Task: estimate the MACE-MPA-0 (machine-learned potential) result for MAX-phase Ti2AlN.
Answer: cell volume V (8 atoms) 105.5 Å³

Q: What does DFT-r2SCAN give for the rubidium cerium zinc fluoride Rb2CeZn3F12 (R-3m)?
A: The cell volume V (hexagonal axes) is 825.7 Å³ and the number of formula units Z is 3.

Q: What does DFT-r2SCAN give for intermetallic Ti3Co (I-42m)?
A: The cell volume V is 486.1 Å³ and the number of formula units Z is 8.

Q: What does r2SCANh give for Cu2Ga2STe3 (C2)?
A: The cell volume V (16 atoms) is 397.5 Å³.

Q: What does r2SCAN+rVV10 give for the lithium magnesium indium telluride LiMg3InTe5 (P1)?
A: The cell volume V is 331.3 Å³, the number of formula units Z is 1 and the volume per atom is 33.13 Å³.

Task: estimate the DFT-PBEsol result for hexagonal Pd2Ge (P-62m).
Answer: cell volume V (Z = 3) 132.5 Å³ and volume per atom 14.72 Å³

Task: estimate the DFT (LDA) result for Si3C2 (Imm2).
Answer: cell volume V 233.5 Å³, number of formula units Z 4 and volume per atom 11.68 Å³

Q: What does r2SCAN+SOC give for Ta2RuRhGaAl (Amm2)?
A: The cell volume V is 181.4 Å³ and the number of formula units Z is 2.

Q: What does DFT-HSE06 give for intermetallic Ag6CdIn (P4/mmm)?
A: The cell volume V is 148.3 Å³ and the number of atoms in the cell is 8.

Q: What does DFT-PBEsol give for the tin titanium lead oxide Sn2TiPbO6 (P4mm)?
A: The cell volume V (Z = 1) is 135.1 Å³.

Task: estimate the DFT-r2SCAN result for KSbO3 (R-3).
Answer: cell volume V (hexagonal axes, 30 atoms) 461.8 Å³ and volume per atom 15.39 Å³

Task: estimate the MACE-MPA-0+D3(BJ) (machine-learned potential) result for LiBaSr3Bi3O12 (R-3m).
Answer: cell volume V (hexagonal axes) 894.6 Å³ and number of formula units Z 3

Q: What does DFT-PBE give for intermetallic Dy2PtAu3In2 (P-4m2)?
A: The cell volume V (Z = 1) is 168.1 Å³ and the volume per atom is 21.01 Å³.

Task: estimate the r2SCAN+U result for SrNi2(PO4)2 (R-3).
Answer: cell volume V (hexagonal axes) 437.2 Å³ and number of atoms in the cell 39

Q: What does GFN1-xTB (tight binding) give for Al4PAs2Sb (Pm)?
A: The cell volume V (8 atoms) is 178.1 Å³ and the volume per atom is 22.27 Å³.

Q: What does r2SCAN+U give for PaV(PO4)2 (P-3m1)?
A: The cell volume V is 152.9 Å³ and the number of atoms in the cell is 12.

Q: What does vdW-DF-cx give for Cs3Nb2AsSe11 (Cc)?
A: The cell volume V is 2074 Å³, the number of atoms in the cell is 68 and the volume per atom is 30.50 Å³.

Q: What does r2SCAN+rVV10 give for BiSbTeSe2 (R3m)?
A: The cell volume V (hexagonal axes) is 449.7 Å³, the number of atoms in the cell is 15 and the volume per atom is 29.98 Å³.

Q: What does r2SCANh give for chalcopyrite BeGeAs2?
A: The cell volume V (16 atoms) is 314.2 Å³.

Q: What does DFT-PBEsol give for Ta5NbC2N4 (Amm2)?
A: The cell volume V is 275.0 Å³ and the number of formula units Z is 2.

Task: estimate the DFT-r2SCAN result for Ta3Ni3SiB2 (P-62m).
Answer: cell volume V 105.3 Å³ and number of formula units Z 1

Task: estimate the DFT-PBEsol result for intermetallic TaTcIrAl (P4/nmm).
Answer: cell volume V (Z = 2) 117.4 Å³

Task: estimate the DFT-PBE result for the hafnium tungsten selenide HfWSe5 (I4mm).
Answer: cell volume V (14 atoms) 569.3 Å³ and volume per atom 40.67 Å³

Task: estimate the DFT-PBEsol result for MgZn2WN4 (I-42m).
Answer: cell volume V 196.4 Å³ and number of formula units Z 2

Task: estimate the DFT-r2SCAN result for BaAsH (P21/m).
Answer: cell volume V 158.7 Å³ and number of formula units Z 2

Task: estimate the r2SCAN+U+rVV10 result for the thallium iron bromide TlFeBr4 (Pnna).
Answer: cell volume V (Z = 4) 785.3 Å³

Q: What does EAM (force field) give for intermetallic Ag5Cu (P4/mmm)?
A: The cell volume V (Z = 1) is 98.32 Å³.

Q: What does r2SCAN+rVV10 give for KBa2Au2Bi (P-3m1)?
A: The cell volume V (6 atoms) is 198.7 Å³ and the volume per atom is 33.12 Å³.

Task: estimate the r2SCAN+U result for the potassium cadmium plutonium chloride KCdPuCl6 (P-31c).
Answer: cell volume V (Z = 2) 570.1 Å³ and volume per atom 31.67 Å³

Q: What does DFT-PBEsol give for MgTiO3 (Pm-3m)?
A: The cell volume V (5 atoms) is 54.96 Å³.

Q: What does rev-vdW-DF2 give for BaBiPo2Te (P4/nmm)?
A: The cell volume V (10 atoms) is 376.3 Å³ and the volume per atom is 37.63 Å³.

Task: estimate the DFT-HSE06 result for LuVPO (Pmma).
Answer: cell volume V (8 atoms) 137.4 Å³